DFT results

When tetragonal BaAuAl2Si (I4mm, no. 107) is calculated with r2SCAN, the energy above hull (E_hull) is 0.0 meV per atom, the energy of cohesion is 4.01 eV per atom, the N(EF) is 0.30 per eV per atom, the bare electronic specific heat coefficient γ is 3.55 mJ/(mol K²), the D_calc is 6.34 g/cm³ and the formation energy E_f calculated with spin–orbit coupling (SOC) is -0.573 eV per atom.